First-principles data

Compound, Space group, System, Functional, (S²σ/τ)_max at T = 300 K subject to abs(S) ≥ 100 μV/K [×10¹⁰ W/(m K² s)]
Cu3S3Y, "P-31m, no. 162", free holes, HSE06 with spin–orbit coupling, 7.4